Simulation summary

Within r2SCAN, hexagonal AlCuHf (#187) is found to have a volume of the conventional unit cell of 48.83 Å³ and a number of formula units Z of 1.